{"formula": "FeSb₂Se₄", "sg": "C2/m", "xc": "r2SCAN+rVV10 shifted to the HSE06 gap", "calculated onset energy in excess of the band gap Eg [eV]": 0.20, "direct absorption onset at α = 10 μm⁻¹ [eV]": 2.19, "linear absorption coefficient (direct transitions, 589 nm) [per μm]": 6.9, "ideal PCE at 0.5 μm absorber thickness (direct transitions only) [%]": 25.5}
{"formula": "LiInMo₂O₈ (lithium indium molybdate)", "sg": "C2/c", "xc": "r²SCAN", "RMS atomic displacement (Mo, a axis, 298 K) [Å]": 0.066, "b-axis RMS displacement of Mo at 298 K [Å]": 0.066, "√⟨u_c²⟩ of Mo at 298 K [Å]": 0.066, "RMS atomic displacement (O, a axis, 298 K) [Å]": 0.085, "b-axis RMS displacement of O at 298 K [Å]": 0.087, "√⟨u_c²⟩ of O at 298 K [Å]": 0.087}
{"formula": "C6H7N5O4S", "sg": "P-1", "xc": "r2SCAN+rVV10", "elastic stiffness constant C45 [GPa]": 9.4, "elastic stiffness constant C46 [GPa]": 7.5, "elastic stiffness constant C56 [GPa]": 4.5}
{"formula": "YPd₄In", "sg": "F-43m", "xc": "r²SCAN", "heat of formation [eV atom⁻¹]": -0.69}
{"formula": "Tl₂Se₅", "sg": "C2/m", "xc": "r2SCAN+rVV10", "conduction-band effective mass [mₑ]": 0.19}
{"formula": "K5BaNbP4", "sg": "Cc", "xc": "r2SCAN+rVV10", "E_above_hull [meV/atom]": 0.0, "cohesive energy [eV atom⁻¹]": 3.30, "ρ_calc [g/cm^3]": 2.60}
{"formula": "HfTiN", "sg": "C2/m", "xc": "r²SCAN", "cell volume per atom [Å^3/atom]": 14.0}
{"formula": "BaSi4O9", "sg": "P-6c2", "xc": "r²SCAN", "E_above_hull [meV/atom]": 9, "cohesive energy [eV atom⁻¹]": 6.41, "ρ_calc [g/cm^3]": 3.80}
{"formula": "MgTaCu4", "sg": "F-43m", "xc": "r²SCAN", "heat of formation [eV atom⁻¹]": 0.10}
{"formula": "CaMg₄Ga₂", "sg": "Cmmm", "xc": "r²SCAN", "cell volume per atom [Å^3/atom]": 22.7}
{"formula": "NO2F", "sg": "C2/c", "xc": "r2SCAN+rVV10", "heat of formation [eV atom⁻¹]": -0.53}
{"formula": "Pd2CuZn5", "sg": "I4/mmm", "xc": "r²SCAN", "absolute value of the nuclear quadrupole coupling constant of copper [MHz]": 10.8, "highest-frequency Cu NQR line [MHz]": 5.41}
{"formula": "diamond-cubic carbon", "sg": "Fd-3m", "case": "manganese hopping between interstitial positions, 1+ charge state", "xc": "r²SCAN", "migration barrier for 3D percolation [eV]": 2.13}
{"formula": "BaBe2N2", "sg": "I4/mcm", "case": "at 300 K", "xc": "r²SCAN", "median mean free path Λ of thermal energy carriers [nm]": 17, "v_median of heat-carrying phonons [km/s]": 5.0, "median τ of heat-carrying phonons [ps]": 3.2}
{"formula": "MgNi₂O₄", "sg": "I4₁/a", "xc": "r2SCAN+U", "spin splitting between the valence band edges [eV]": 1.15, "opposite-spin conduction band edge above the CBM [eV]": 1.42}
{"formula": "Sc₃Ru₃BP₂", "sg": "P-62m", "xc": "r²SCAN", "D(EF) [per eV per atom]": 0.19}
{"formula": "Co₂ZrGe", "sg": "Fm-3m", "xc": "r²SCAN", "volume-specific absorption cross-section σ_abs/V of a small sphere in H₂O (400–700 nm) [μm²/μm³]": 6.4, "volume-specific absorption cross-section σ_abs/V of a small sphere in H₂O (700–1350 nm) [μm²/μm³]": 2.5}
{"formula": "Cr₂B₃", "sg": "Cmcm", "xc": "r²SCAN", "heat of formation [eV atom⁻¹]": -0.37}
{"formula": "RuCu3", "sg": "Pmmm", "case": "on the lattice of RuIr3", "xc": "PBEsol", "calculated band gap Eg [eV]": 0.00}
{"formula": "Ta₆C₃N", "sg": "R3", "xc": "MACE-MPA-0 (machine-learned potential)", "bulk modulus B0 [GPa]": 304}
{"formula": "BaMgAg₂Al₂", "sg": "P-3m1", "xc": "HISS+SOC", "density of states within about 0.2 eV of the Fermi energy [states/eV per atom]": 0.371}
{"formula": "Ga₂GeTe", "sg": "I-42d", "case": "germanium-on-tellurium antisite (Ge_Te), in the growth limit that most favours this defect", "xc": "r2SCAN+rVV10 with HSE06 band edges", "remark": "further charges may be stable", "formation energy ΔEf with the Fermi level at the center of the bandgap [eV]": 0.20}
{"formula": "Pb₅CdSe₃Te₃", "sg": "P3m1", "xc": "PBEsol", "harmonic mean of the directional hole effective masses [mₑ]": 0.203, "Voigt–Reuss–Hill shear modulus [GPa]": 21.77, "polycrystalline Young's modulus (Hill) [GPa]": 57.19, "elastic stiffness coefficient c11 [GPa]": 75.16, "elastic stiffness coefficient c12 [GPa]": 38.40}
{"formula": "Ca₂SiO₄(110) covered by Cu(111)", "xc": "r2SCAN+rVV10", "remark": "this method failed a lab check: work of separation", "work per unit area to separate the interface into two free surfaces [J/m^2]": 0.297}
{"formula": "YPd₃Zn₂", "sg": "P6/mmm", "xc": "r²SCAN", "electron occupation of the 4d subshell per yttrium atom": 1.9, "Y 4d-band center vs. EF (occupied states) [eV]": -2.68, "electron occupation of the 4d subshell per palladium atom": 9.5, "Pd 4d-band center vs. EF (occupied states) [eV]": -3.23, "electron occupation of the 3d subshell per zinc atom": 10, "Zn 3d-band center vs. EF (occupied states) [eV]": -7.44}
{"formula": "Hf₄B₃C", "sg": "Pm-3m", "xc": "LDA", "calculated band gap Eg [eV]": 0.00}
{"formula": "Bi2SbGaS6", "sg": "R3m", "case": "at 1.5 GPa", "xc": "rVV10", "cell volume per atom [Å^3/atom]": 23.7}
{"formula": "MnAu₃", "sg": "Pmmn", "xc": "r²SCAN", "Vzz(Mn) [×10²¹ V/m²]": 0.76, "EFG asymmetry (Mn)": 0.40, "absolute value of the nuclear quadrupole coupling constant of manganese [MHz]": 6.08, "highest-frequency Mn NQR line [MHz]": 1.77}
{"formula": "vanadium aluminum carbide MAX phase", "sg": "P6₃/mmc", "case": "ε_[1-100] = +1.5%, uniaxial", "xc": "PBEsol", "lowest ω_opt(Γ) (< 0 if imaginary) [cm⁻¹]": 110.1}
{"formula": "Sr(NO3)2", "sg": "Pa-3", "case": "(111) surface", "xc": "r²SCAN", "surface ionization potential [eV]": 7.96}
{"formula": "KTlCdSe2", "sg": "C2/m", "xc": "r2SCAN+rVV10", "conduction-band effective mass [mₑ]": 0.59}
{"formula": "Rb₂Ca₂Si₃O₉", "sg": "Pc", "xc": "r²SCAN", "remark": "signs depend on the cell's orientation", "electro-optic coefficient r23 [pm/V]": 1.46, "electro-optic coefficient r33 [pm/V]": -0.91, "electro-optic coefficient r42 [pm/V]": 0.80, "electro-optic coefficient r21 [pm/V]": 0.62, "electro-optic coefficient r51 [pm/V]": -0.28, "electro-optic coefficient r53 [pm/V]": 0.25}